{"compound": "Rh on top of GaP(100)", "method": "r2SCAN with HSE06 band edges", "remark": "this method failed a lab check: a barrier's change between two contacts on one III–V crystal; this method failed a lab check: a barrier's change between two nitrides or other such compounds on Si or Ge", "electron barrier [eV]": 1.32, "hole barrier [eV]": 0.91}